First-principles data

| Formula | Symmetry | Theory | Result |
|---|---|---|---|
| Sc3Ni4P4 | Immm | r²SCAN | elastic constant (C11) 289 GPa; elastic constant (C12) 124 GPa; elastic constant (C13) 93.0 GPa; elastic constant (C22) 239 GPa; elastic constant (C23) 84.9 GPa; elastic constant (C33) 334 GPa |
| Ni5Pt7 | No. 25 | r²SCAN | elastic constant (C11) 398 GPa; elastic constant (C12) 129 GPa; elastic constant (C13) 178 GPa; elastic constant (C22) 382 GPa; elastic constant (C23) 179 GPa; elastic constant (C33) 286 GPa |
| BaMnP2O7 | No. 2 | r2SCAN+U | elastic constant (C11) 165 GPa; elastic constant (C12) 46.3 GPa; elastic constant (C13) 45.4 GPa; elastic constant (C22) 64.9 GPa; elastic constant (C23) 29.8 GPa; elastic constant (C33) 132 GPa |
| Mn2VSi | Fm-3m | r²SCAN | elastic constant (C11) 408 GPa; elastic constant (C12) 179 GPa; elastic constant (C44) 167 GPa |
| Sc2MnGeC | No. 123 | r²SCAN | elastic constant (C11) 249 GPa; elastic constant (C12) 40.4 GPa; elastic constant (C13) 40.0 GPa; elastic constant (C33) 242 GPa; elastic constant (C44) 73.9 GPa; elastic constant (C66) 72.5 GPa |
| Li9NS3 | No. 221 | r²SCAN | elastic constant (C11) 98.0 GPa; elastic constant (C12) 26.1 GPa; elastic constant (C44) 48.3 GPa |
| ScHfAl4 | No. 216 | r²SCAN | elastic constant (C11) 253 GPa; elastic constant (C12) 41.3 GPa; elastic constant (C44) 91.1 GPa |
| BaGa2O4 | C2 | r²SCAN | elastic constant (C44) 4.5 GPa; elastic constant (C55) 29.0 GPa; elastic constant (C66) 6.7 GPa; elastic constant (C15) 7.5 GPa; elastic constant (C25) -0.7 GPa; elastic constant (C35) 7.3 GPa |
| Cu2ZnSiS4 | Pc | r²SCAN | elastic constant (C46) 0.1 GPa |
| HgSb2 | No. 164 | r2SCAN+rVV10 | elastic constant (C11) 66.9 GPa; elastic constant (C12) 10.8 GPa; elastic constant (C13) 25.2 GPa; elastic constant (C33) 42.1 GPa; elastic constant (C44) 18.1 GPa; elastic constant (C14) -12.9 GPa |
| Mg2InVO6 | No. 146 | r²SCAN | elastic constant (C15) -7.2 GPa |
| Y3Zr2TaN6 | No. 12 | r²SCAN | elastic constant (C46) 21.7 GPa |
| La2RuAu | No. 38 | r²SCAN | elastic constant (C44) 26.1 GPa; elastic constant (C55) 21.5 GPa; elastic constant (C66) 25.7 GPa |
| KCoCrSe3 | No. 11 | r²SCAN | elastic constant (C44) 14.8 GPa; elastic constant (C55) 19.4 GPa; elastic constant (C66) 22.2 GPa; elastic constant (C15) -0.4 GPa; elastic constant (C25) -0.3 GPa; elastic constant (C35) 13.0 GPa |
| Sr4SnTe5 | No. 139 | r2SCAN+rVV10 | elastic constant (C11) 68.9 GPa; elastic constant (C12) 36.2 GPa; elastic constant (C13) 9.9 GPa; elastic constant (C33) 93.1 GPa; elastic constant (C44) 14.3 GPa; elastic constant (C66) 43.0 GPa |
| C16H12CdN10O6 | No. 2 | r2SCAN+rVV10 | elastic constant (C24) 4.2 GPa; elastic constant (C25) -3.2 GPa; elastic constant (C26) -2.0 GPa; elastic constant (C34) -0.1 GPa; elastic constant (C35) 1.1 GPa; elastic constant (C36) -0.9 GPa |